DFT results

tetragonal BeCN2 in I-4m2 | r²SCAN (remark: signs depend on the cell's orientation) | piezoelectric strain coefficient (d15) -6.0 pC/N | piezoelectric strain coefficient (d31) 2.1 pC/N
cubic GaIn7P8 in F-43m | r²SCAN+rVV10 and r²SCAN (remark: signs depend on the cell's orientation) | piezoelectric strain coefficient (d14) -0.3 pC/N
MgCdTe2 in P3m1 | r²SCAN+rVV10 and r²SCAN (remark: signs depend on the cell's orientation) | piezoelectric strain coefficient (d15) 8.5 pC/N | piezoelectric strain coefficient (d22) 0.6 pC/N | piezoelectric strain coefficient (d31) 2.8 pC/N | piezoelectric strain coefficient (d33) -5.3 pC/N
monoclinic Ti3Bi3LaO12 in Pc | r²SCAN (remark: signs depend on the cell's orientation) | piezoelectric strain coefficient (d31) 2.5 pC/N | piezoelectric strain coefficient (d32) 12.8 pC/N | piezoelectric strain coefficient (d33) 22.5 pC/N | piezoelectric strain coefficient (d35) -8.2 pC/N
Hg3ZnS4 in P-43m | r²SCAN+rVV10 and r²SCAN (remark: signs depend on the cell's orientation) | piezoelectric strain coefficient (d14) 29.5 pC/N
orthorhombic BeSeO3·H2O in P2_12_12_1 | r²SCAN (remark: signs depend on the cell's orientation) | piezoelectric strain coefficient (d14) 4.3 pC/N | piezoelectric strain coefficient (d25) 2.0 pC/N | piezoelectric strain coefficient (d36) -1.6 pC/N
TaN in I41md | r²SCAN (remark: signs depend on the cell's orientation) | piezoelectric strain coefficient (d15) -0.2 pC/N | piezoelectric strain coefficient (d31) 1.0 pC/N | piezoelectric strain coefficient (d33) -2.5 pC/N
cubic ZnCd7Te8 in F-43m | r²SCAN+rVV10 and r²SCAN (remark: signs depend on the cell's orientation) | piezoelectric strain coefficient (d14) -3.6 pC/N
SrCoAsO6 in P312 | r²SCAN+U and HSE06 (remark: signs depend on the cell's orientation) | piezoelectric strain coefficient (d14) -0.3 pC/N | piezoelectric strain coefficient (d22) -0.6 pC/N
orthorhombic Sb5O10P in P2_12_12_1 | r²SCAN (remark: signs depend on the cell's orientation) | piezoelectric strain coefficient (d14) -20.1 pC/N | piezoelectric strain coefficient (d25) 4.0 pC/N | piezoelectric strain coefficient (d36) -6.8 pC/N
triclinic VMnMg2O6 in P1 | r²SCAN+U and HSE06 (remark: signs depend on the cell's orientation) | piezoelectric strain coefficient (d21) -3.1 pC/N | piezoelectric strain coefficient (d22) 3.9 pC/N | piezoelectric strain coefficient (d23) -1.4 pC/N | piezoelectric strain coefficient (d24) -19.4 pC/N | piezoelectric strain coefficient (d25) -2.4 pC/N | piezoelectric strain coefficient (d26) -0.1 pC/N
CsB3O5 in P212121 | r²SCAN (remark: signs depend on the cell's orientation) | piezoelectric strain coefficient (d14) 0.6 pC/N | piezoelectric strain coefficient (d25) -3.7 pC/N | piezoelectric strain coefficient (d36) -6.2 pC/N
monoclinic Lu(CH3ON)2(HCO2)3 in C2 | r²SCAN (remark: signs depend on the cell's orientation) | piezoelectric strain coefficient (d14) 3.9 pC/N | piezoelectric strain coefficient (d16) 1.1 pC/N | piezoelectric strain coefficient (d21) -0.5 pC/N | piezoelectric strain coefficient (d22) 6.2 pC/N | piezoelectric strain coefficient (d23) -1.2 pC/N | piezoelectric strain coefficient (d25) 8.9 pC/N
tetragonal Ga2ZnSiAs4 in I-42m | r²SCAN (remark: signs depend on the cell's orientation) | piezoelectric strain coefficient (d14) 2.3 pC/N | piezoelectric strain coefficient (d36) 3.2 pC/N
orthorhombic Ag2CaSiSe4 in I222 | r²SCAN+rVV10 and r²SCAN (remark: signs depend on the cell's orientation) | piezoelectric strain coefficient (d14) 54.4 pC/N | piezoelectric strain coefficient (d25) 13.7 pC/N | piezoelectric strain coefficient (d36) 48.0 pC/N
Y3GaS6 in Cmc21 | r²SCAN (remark: signs depend on the cell's orientation) | piezoelectric strain coefficient (d15) 2.2 pC/N | piezoelectric strain coefficient (d24) -1.1 pC/N | piezoelectric strain coefficient (d31) -0.5 pC/N | piezoelectric strain coefficient (d32) -2.0 pC/N | piezoelectric strain coefficient (d33) 1.4 pC/N
monoclinic Ga2MgTe2Se2 in C2 | r²SCAN+rVV10 and r²SCAN (remark: signs depend on the cell's orientation) | piezoelectric strain coefficient (d14) 0.8 pC/N | piezoelectric strain coefficient (d16) -4.0 pC/N | piezoelectric strain coefficient (d21) -3.4 pC/N | piezoelectric strain coefficient (d22) 1.1 pC/N | piezoelectric strain coefficient (d23) 2.2 pC/N | piezoelectric strain coefficient (d25) -1.3 pC/N
tetragonal Ga5AgS8 in P-42m | r²SCAN (remark: signs depend on the cell's orientation) | piezoelectric strain coefficient (d14) -5.6 pC/N | piezoelectric strain coefficient (d36) -2.6 pC/N
GaPSeS3 in P1 | r²SCAN (remark: signs depend on the cell's orientation) | piezoelectric strain coefficient (d11) 1.0 pC/N | piezoelectric strain coefficient (d12) 0.6 pC/N | piezoelectric strain coefficient (d13) -0.9 pC/N | piezoelectric strain coefficient (d14) 1.1 pC/N | piezoelectric strain coefficient (d15) 1.9 pC/N | piezoelectric strain coefficient (d16) 0.3 pC/N
monoclinic Cd5B3O9F in Cm | r²SCAN (remark: signs depend on the cell's orientation) | piezoelectric strain coefficient (d11) 1.4 pC/N | piezoelectric strain coefficient (d12) 5.3 pC/N | piezoelectric strain coefficient (d13) -3.4 pC/N | piezoelectric strain coefficient (d15) 0.1 pC/N | piezoelectric strain coefficient (d24) 10.4 pC/N | piezoelectric strain coefficient (d26) 18.6 pC/N
orthorhombic CuSrF4 in Cmc2_1 | r²SCAN and HSE06 (remark: signs depend on the cell's orientation) | piezoelectric strain coefficient (d15) -1.3 pC/N | piezoelectric strain coefficient (d24) 21.2 pC/N | piezoelectric strain coefficient (d31) 1.8 pC/N | piezoelectric strain coefficient (d32) 2.4 pC/N | piezoelectric strain coefficient (d33) -5.2 pC/N
rhombohedral HfSc2CaS6 in R3 | r²SCAN (remark: signs depend on the cell's orientation) | piezoelectric strain coefficient (d11) -3.0 pC/N | piezoelectric strain coefficient (d14) 1.3 pC/N | piezoelectric strain coefficient (d15) -2.5 pC/N | piezoelectric strain coefficient (d22) -0.8 pC/N | piezoelectric strain coefficient (d31) -1.0 pC/N | piezoelectric strain coefficient (d33) 2.2 pC/N
orthorhombic Y4O4S3 in Amm2 | r²SCAN (remark: signs depend on the cell's orientation) | piezoelectric strain coefficient (d15) 12.9 pC/N | piezoelectric strain coefficient (d24) -6.4 pC/N | piezoelectric strain coefficient (d31) 0.1 pC/N | piezoelectric strain coefficient (d32) -0.4 pC/N | piezoelectric strain coefficient (d33) 0.0 pC/N
TeSO4 in Cc | r²SCAN (remark: signs depend on the cell's orientation) | piezoelectric strain coefficient (d11) 19.5 pC/N | piezoelectric strain coefficient (d12) -19.7 pC/N | piezoelectric strain coefficient (d13) -51.1 pC/N | piezoelectric strain coefficient (d15) -126 pC/N | piezoelectric strain coefficient (d24) -13.6 pC/N | piezoelectric strain coefficient (d26) -16.5 pC/N